[DFT (LDA)] tetragonal In2GaP2As in No. 119, -1.5% (001) biaxial strain: energy relative to the unstrained structure = 3.449 meV/atom, average in-plane stress (σ_xx + σ_yy)/2 (tensile > 0) = -1.562 GPa
[r²SCAN+D3(BJ)] triclinic C6H11NO5 in No. 1, ε_[010] = +1%, uniaxial: energy relative to the unstrained structure = 0.124 meV/atom, uniaxial normal stress (compression negative) = 0.397 GPa